DFT results

When Fe2CoGe [F-43m] (+2% biaxial strain in the (110) plane) is calculated with LDA, the orbital moment of the most magnetic element is 0.048 μB, the energy relative to the unstrained cell is 10.05 meV/atom and the mean in-plane stress, positive in tension is 7.635 GPa.